{"compound": "antiperovskite Mg₃AsN", "method": "r²SCAN+rVV10", "conventional cell volume (Z = 1) [Å³]": 73.85}
{"compound": "LuSc3Ru6Ni2", "space_group": "R3m", "method": "PET-OMat-S (machine-learned potential)", "conventional cell volume (hexagonal axes) [Å³]": 573.4, "number of formula units Z": 3}